Calculations on triclinic Gd₃CuO₆ in P1̄ with r2SCAN, with a core hole yield an average O 1s binding energy (core-hole method) of 527.69 eV and a range of O 1s core-level binding energies across sites of 0.51 eV.